{"formula": "Ca1 Cu2 O4", "sg": "#88", "case": "hydrogen in an interstitial position, at the chemical potentials of the host's decomposition phases", "xc": "r2SCAN with HSE06 band edges", "defect formation energy with EF halfway between the VBM and CBM [eV]": 0.42}
{"formula": "Ag2 Ge1 Se4 Sn1", "sg": "#31", "xc": "r2SCAN+rVV10", "average volume per atom [Å^3/atom]": 26.1}
{"formula": "Au1 Mg1 Zn1", "sg": "#63", "xc": "r2SCAN", "DOS at the Fermi level [per eV per atom]": 0.29}
{"formula": "Bi1 Co1 O6 Se1", "sg": "#163", "case": "(0001) facet, half a layer of Bi termination above 3 O, from the bulk band edges", "xc": "HSE06", "surface electron affinity [eV]": 2.58}
{"formula": "gadolinium chromate(V) (GdCrO₄)", "sg": "#98", "xc": "r2SCAN+U and HSE06", "clamped-ion dielectric permittivity ε(∞)": 4.13, "ionic permittivity": 9.61, "refractive index n": 2.03, "birefringence": 0.216, "reflectance in the transparent region below the gap": 0.116, "electronic polarizability αe [Å³ per formula unit]": 9.94}
{"formula": "Cr1 Ga1 V2", "sg": "#40", "xc": "r2SCAN", "bulk modulus [GPa]": 116}
{"formula": "Co1 Cr1 Mg1 S4", "sg": "#74", "xc": "HSE06", "clamped-ion dielectric permittivity ε(∞)": 7.42, "refractive index n": 2.72, "birefringence": 0.151, "reflectance in the transparent region below the gap": 0.214, "electronic polarizability αe [Å³ per formula unit]": 20.2}
{"formula": "Br1 Fe2 Gd2", "sg": "#194", "xc": "r2SCAN", "formation enthalpy [eV/atom]": -0.58}
{"formula": "Al1 Ca1 Ga1 S2 Se2", "sg": "#4", "case": "under biaxial strain of +1.6% in the (010) plane, other dimensions fixed", "xc": "SevenNet-0 (machine-learned potential)", "strain energy per atom [meV atom⁻¹]": 4.267, "mean in-plane normal stress in the tension-positive convention [GPa]": 1.619}
{"formula": "Ag1 Pt6 Sc1", "sg": "#123", "case": "under biaxial strain of +1.6% in the (001) plane, other dimensions fixed", "xc": "HSE06", "D(E) averaged from about 0.2 eV below to about 0.2 eV above EF [states/eV per atom]": 0.797, "strain energy per atom [meV atom⁻¹]": 11.50, "mean in-plane normal stress in the tension-positive convention [GPa]": 6.724}
{"formula": "B1 Bi1 S4 Sn1", "sg": "#4", "case": "tin antisite on the bismuth site, at the chemical potential limit most favorable to the defect", "xc": "r2SCAN+rVV10 with HSE06 band edges", "remark": "further charges may be stable", "defect formation energy of the +1 charge state for EF at the valence band edge [eV]": 0.81, "defect formation energy of the 0 charge state for EF at the valence band edge [eV]": 0.72, "defect formation energy of the -1 charge state for EF at the valence band edge [eV]": 1.12}
{"formula": "P63/mmc WSe2(0001) on Pnma MgB4(100)", "xc": "r2SCAN+rVV10", "work of separation [J/m²]": 0.44, "shortest distance across the interface [Å]": 2.92}